Computed values

Ba3O6Y2 (I4/mmm, No. 139), small electron polaron
functional: r2SCAN meta-GGA
remark: no self-trapped carrier was found
trapping energy: 0.00 eV

ClK4NpO10S2 (P2/c, No. 13)
functional: r²SCAN+U
energy of formation: -2.32 eV per atom

Te3Y5 (P6_3/mcm, No. 193)
functional: r²SCAN+rVV10
mean Bader basin volume (Y): 20.6 Å³
mean Bader basin volume (Te): 37.3 Å³

Rh2ZnZr3 (P4/mmm, No. 123)
functional: r2SCAN meta-GGA
mean Bader charge (Zr): 1.43 e
mean Bader charge (Rh): -1.63 e
mean Bader charge (Zn): -1.03 e

CuPd3Zn2 (Cmmm, No. 65)
functional: r2SCAN meta-GGA
colour CIELAB (L*): 80
colour CIELAB (a*): 2
colour CIELAB (b*): 4
colour CIELAB (C*): 5

Ga9Lu3Pd2 (Immm, No. 71)
functional: r2SCAN meta-GGA
nearest neighbours (Ga–Ga): 2.47 Å
nearest neighbours (Pd–Ga): 2.57 Å
nearest neighbours (Lu–Pd): 3.00 Å
nearest neighbours (Lu–Ga): 3.03 Å

AgLa2Pt4Sn3 (P-4m2, No. 115)
functional: r2SCAN meta-GGA
interband ε2 (0.5 eV): 59
interband ε2 (0.75 eV): 44
interband ε2 (1 eV): 26
interband ε2 (1.25 eV): 20
interband ε2 (1.5 eV): 15
interband ε2 (2 eV): 15

Sr4O(SeO3)Se2 (Pm)
functional: r2SCAN meta-GGA
electronic permittivity: 4.18
ionic permittivity: 8.66
refractive index: 2.05
birefringence: 0.067
reflectance below the gap: 0.118
electronic polarisability: 29.9 Å³ per formula unit